Calculated properties

| compound | space group | case | functional | remark | result |
|---|---|---|---|---|---|
| D022-scandium trialuminide | I4/mmm | - | r2SCAN | - | permittivity at 633 nm (ε1) 8.1; permittivity at 633 nm (ε2) 14 |
| As(0001)/monolayer PdS<sub>2</sub> | - | - | r2SCAN+rVV10 with HSE06 band edges | this method failed a lab check: a barrier's change between two contacts, against spectra | electron barrier 0.513 eV; hole barrier 1.72 eV |
| C<sub>4</sub>H<sub>6</sub>O<sub>3</sub> | P2<sub>1</sub>/c | - | r2SCAN+rVV10 | - | elastic constant (C46) -1.8 GPa |
| CuGaSSe | Cc | n-type carriers | r2SCAN + spin-orbit coupling | - | Seebeck coefficient at 900 K (doping 1e+18 per cm³) -386 μV/K; Seebeck coefficient at 900 K (doping 1e+19 per cm³) -205 μV/K; Seebeck coefficient at 900 K (doping 1e+20 per cm³) -80 μV/K |
| AgS<sub>5</sub>Sr<sub>2</sub>U | Cmc2<sub>1</sub> | - | r2SCAN+rVV10 | - | energy above hull 13 meV/atom; cohesive energy 4.90 eV/atom; density 5.19 g/cm³; formation energy with spin-orbit coupling -1.744 eV/atom |
| Y2AgNpO8 | C2/m | - | r2SCAN | - | distance to the next valence band 0.20 eV |
| NbW$_3$GeSi$_7$ | #99 | - | PET-MAD-S 1.6 (machine-learned potential) | - | bulk modulus 188 GPa |
| La3Sb | Pm-3m | - | r2SCAN+rVV10 | - | electrons per atom (filled shells, La 5d) 2.4; band centre from the Fermi level (filled shells, La 5d) -1.35 eV; electrons per atom (filled shells, La 4f) 0.1; band centre from the Fermi level (filled shells, La 4f) -1.01 eV; electrons per atom (filled shells, Sb 5s) 1.5; band centre from the Fermi level (filled shells, Sb 5s) -9.44 eV |
| KGd2CuS4 | Cmcm | at 300 K | r2SCAN | - | lattice thermal conductivity within one 100 nm grain (a) 3.3 W/(m K); lattice thermal conductivity within one 100 nm grain (b) 1.2 W/(m K); lattice thermal conductivity within one 100 nm grain (c) 1.5 W/(m K) |
| Co<sub>16</sub>Lu<sub>5</sub>Zr<sub>3</sub>(110) surface | P-43m | - | r2SCAN | - | surface energy 2.10 J/m² |
| GaInSSe | P3m1 | +1.5% biaxial strain parallel to (0001) | LDA | - | computed band gap 0.20 eV |
| Br<sub>8</sub>GeSn<sub>3</sub> | R-3m | - | r2SCAN+rVV10 | - | energy above hull 49 meV/atom; cohesive energy 2.91 eV/atom; density 4.51 g/cm³; formation energy with spin-orbit coupling -0.706 eV/atom |
| WMo2Tc3Al | P4/mmm | - | Ziman's formula (on r2SCAN's electron-phonon coupling, with PBEsol's spin-orbit correction) | - | rise of the phonon-limited resistivity with temperature at 300 K in r2SCAN, with any correction for spin-orbit coupling 0.376 % per K |
| spinel CdLu<sub>2</sub>Se<sub>4</sub> | - | - | r2SCAN+rVV10 | - | mean Bader basin volume (Lu) 14.5 Å³; mean Bader basin volume (Cd) 22.2 Å³; mean Bader basin volume (Se) 34.7 Å³ |
| Br<sub>6</sub>PbTlV | P312 | - | r2SCAN + spin-orbit coupling | - | orbital moments (spins along [1 −1 0], V) -0.040 μB |
| TiCoPtCu | Pmmm | at 6 GPa | r2SCAN | - | density of states within about 0.2 eV of the Fermi level 0.234 states/eV per atom; mean Fermi velocity 3.669 10⁵ m/s |